First-principles data

According to r2SCAN+rVV10, PmY2In3Te6 (C2/m) (remark: 4f levels left out) has a hull distance of 26 meV per atom, a density of states at the Fermi level of 0.016 per eV per atom, a Sommerfeld constant without mass enhancement of 0.5 mJ/(mol K²), a theoretical density of 5.89 g/cm^3 and a formation energy with SOC of -1.133 eV/atom.

According to DFT-r2SCAN, strontium rhodium antimonide (Sr₂Rh₄Sb₃) (Cmce, orthorhombic) has a hull distance of 71 meV per atom, a cohesive energy (E_coh) of 4.33 eV/atom, a density of states at the Fermi level of 0.62 per eV per atom, a Sommerfeld constant without mass enhancement of 13.23 mJ/(mol K²), a theoretical density of 8.49 g/cm^3 and a formation energy with SOC of -0.662 eV/atom.

At the DFT-r2SCAN level, Hf2Ni3As3 (Pnma) shows a hull distance of 0.0 meV per atom, a cohesive energy (E_coh) of 5.17 eV/atom, a density of states at the Fermi level of 0.47 per eV per atom, a Sommerfeld constant without mass enhancement of 8.96 mJ/(mol K²), a theoretical density of 10.41 g/cm^3 and a formation energy with SOC of -0.757 eV/atom.

According to DFT-r2SCAN, LaNiIn intermetallic (Pnma, orthorhombic) has a hull distance of 46 meV per atom, a cohesive energy (E_coh) of 4.16 eV/atom, a density of states at the Fermi level of 0.39 per eV per atom, a Sommerfeld constant without mass enhancement of 2.73 mJ/(mol K²) and a theoretical density of 7.78 g/cm^3.

At the DFT-r2SCAN level, Hf₆Co₇Al₁₆ intermetallic (Fm3̄m, cubic) shows a hull distance of 0.0 meV per atom, a cohesive energy (E_coh) of 4.97 eV/atom, a density of states at the Fermi level of 0.56 per eV per atom, a Sommerfeld constant without mass enhancement of 38.0 mJ/(mol K²), a theoretical density of 7.50 g/cm^3 and a formation energy with SOC of -0.537 eV/atom.

According to DFT-r2SCAN, molybdenum platinum silicide (Mo₁₂PtSi₃) (Pmmm, orthorhombic) has a hull distance of 11 meV per atom, a cohesive energy (E_coh) of 5.73 eV/atom, a density of states at the Fermi level of 0.45 per eV per atom, a Sommerfeld constant without mass enhancement of 16.8 mJ/(mol K²), a theoretical density of 10.02 g/cm^3 and a formation energy with SOC of -0.279 eV/atom.

According to DFT-r2SCAN, hafnium carbide (Hf₂C) (Pnma, orthorhombic) has a hull distance of 57 meV per atom, a cohesive energy (E_coh) of 7.50 eV/atom, a density of states at the Fermi level of 0.54 per eV per atom, a Sommerfeld constant without mass enhancement of 3.84 mJ/(mol K²), a theoretical density of 12.44 g/cm^3 and a formation energy with SOC of -0.720 eV/atom.

At the DFT-r2SCAN level, Ba2Mg6Si3 (P-62m) shows a hull distance of 49 meV per atom, a cohesive energy (E_coh) of 2.85 eV/atom, a density of states at the Fermi level of 0.39 per eV per atom, a Sommerfeld constant without mass enhancement of 10.2 mJ/(mol K²) and a theoretical density of 2.93 g/cm^3.